Compound & Functional & Remark & Highest Γ-point phonon frequency [cm-1] \\
\hline
hexagonal close-packed elemental ruthenium & DFT-LDA & without LO-TO splitting & 269 \\